Calculated properties

Q: What does EAM (force field) give for Zr<sub>2</sub>Pd<sub>7</sub> (C2/m)?
A: The shear modulus (Hill average) is 38.59 GPa, the Young's modulus (Hill average) is 108.0 GPa, the Poisson's ratio (Hill average) is 0.400, the longitudinal speed of sound in a polycrystal is 4.779 km/s, the transverse speed of sound in a polycrystal is 1.952 km/s and the elastic Debye temperature is 256.4 K.

Q: What does GGA-PBEsol give for CaCdC<sub>4</sub>N<sub>4</sub>S<sub>4</sub> (C2)?
A: The shear modulus (Hill average) is 6.06 GPa, the Young's modulus (Hill average) is 15.52 GPa, the highest zone-centre vibration of the computed cell is 2040 cm⁻¹, the Poisson's ratio (Hill average) is 0.281, the longitudinal speed of sound in a polycrystal is 2.880 km/s and the transverse speed of sound in a polycrystal is 1.590 km/s.